Simulation summary

Task: estimate the DFT-LDA result for PbZnSSe in P6_3mc.
Answer: volume of the conventional unit cell 211.2 Å³ and number of atoms in the cell 8

Task: estimate the MS2 result for GaP (gallium phosphide) in R-3m.
Answer: volume of the conventional unit cell (hexagonal axes) 248.7 Å³ and number of formula units Z 6

Q: What does DFT (PBE) give for α-HScO2 in Pnma?
A: The volume of the conventional unit cell is 161.5 Å³ and the number of formula units Z is 4.

Task: estimate the rVV10 result for CaCuPtSi2 in I-4m2.
Answer: volume of the conventional unit cell (10 atoms) 173.7 Å³ and volume per atom 17.37 Å³

Q: What does r2SCAN meta-GGA give for Mn2Fe2AsSe2 in P4/nmm?
A: The volume of the conventional unit cell (28 atoms) is 491.1 Å³.

Q: What does HSE06 hybrid DFT give for ZnNbVO6 in Cm?
A: The volume of the conventional unit cell is 211.3 Å³ and the number of atoms in the cell is 18.

Task: estimate the HSE06+D3 result for GaSCl in R3m.
Answer: volume of the conventional unit cell (hexagonal axes) 215.3 Å³ and number of atoms in the cell 9

Task: estimate the PET-OMat-S+D3(BJ) (machine-learned potential) result for ordered Ta0.5Nb0.5PO5 in Pm.
Answer: volume of the conventional unit cell (14 atoms) 178.5 Å³

Task: estimate the r²SCAN+U result for CoF3 in P4/mbm.
Answer: volume of the conventional unit cell 110.5 Å³ and number of formula units Z 2

Task: estimate the DFT (PBEsol) result for ScTiIr5P2 in P4/mmm.
Answer: volume of the conventional unit cell 130.0 Å³ and number of formula units Z 1

Task: estimate the r2SCAN meta-GGA result for Sm2Nb2O7 in Fd-3m.
Answer: volume of the conventional unit cell (88 atoms) 1143 Å³

Task: estimate the MACE-MPA-0 (machine-learned potential) result for Hf2GeSiO8 in I-4m2.
Answer: volume of the conventional unit cell (24 atoms) 274.5 Å³ and volume per atom 11.44 Å³

Task: estimate the r2SCAN meta-GGA result for FeNi2Ge2As in Pnma.
Answer: volume of the conventional unit cell (Z = 4) 327.6 Å³

Task: estimate the PET-OMAD-S (machine-learned potential) result for ScIn3Al2N6 in Cm.
Answer: volume of the conventional unit cell (Z = 2) 323.9 Å³

Task: estimate the DFT (PBE) result for ordered Al0.25Ga0.75P0.25As0.5Sb0.25 in Cm.
Answer: volume of the conventional unit cell (16 atoms) 391.1 Å³

Q: What does rev-vdW-DF2 give for Ba4Ga4SnSe12 in P-42_1c?
A: The volume of the conventional unit cell (Z = 2) is 1221 Å³.

Q: What does PET-OMAD-S (machine-learned potential) give for SbAl7As8 in Pmm2?
A: The volume of the conventional unit cell is 381.8 Å³ and the number of formula units Z is 1.

Q: What does DFT (PBEsol) give for PtGe (platinum monogermanide) in F-43m?
A: The volume of the conventional unit cell (8 atoms) is 170.9 Å³.

Task: estimate the DFT (PBEsol) result for B3P2As in Cmc2_1.
Answer: volume of the conventional unit cell 293.0 Å³, number of formula units Z 4 and volume per atom 12.21 Å³

Task: estimate the r2SCAN meta-GGA result for Ir2GaAl in P4/mmm.
Answer: volume of the conventional unit cell 54.49 Å³ and number of formula units Z 1

Task: estimate the DFT (PBEsol) result for Mn2Co3Sn in P-3m1.
Answer: volume of the conventional unit cell 73.63 Å³ and number of atoms in the cell 6

Task: estimate the r2SCAN meta-GGA result for La2PtTe in R-3m.
Answer: volume of the conventional unit cell (hexagonal axes) 375.2 Å³ and number of formula units Z 3

Q: What does PET-OMat-S (machine-learned potential) give for MnCu4Cd5 in P4/mmm?
A: The volume of the conventional unit cell is 166.1 Å³ and the number of formula units Z is 1.

Task: estimate the PBE+D3 result for fluorite zirconia.
Answer: volume of the conventional unit cell 131.6 Å³ and number of formula units Z 4